- copper phosphide CuP2 (No. 205): r2SCAN volume of the unit cell (12 atoms) 180.1 Å³
- tungsten arsenide WAs (No. 109): r2SCAN unit cell volume (Z = 4) 130.0 Å³